DFT results

When Ni5PdPt4 (P4/mmm, tetragonal) is calculated with DFT (r2SCAN), the net moment is 0.63 μB/atom.
When MnAu3 (Pmmn, orthorhombic) is calculated with DFT (r2SCAN), the net moment is 1.11 μB/atom.
We ran DFT (r2SCAN) on Pr4AsS3 (Pm-3m) (remark: 4f moments left out) and found that its net moment is 0.00 μB/atom.
When Fe2InO4 (C2/m, monoclinic) is calculated with r2SCAN+U, the net moment is 0.00 μB/atom.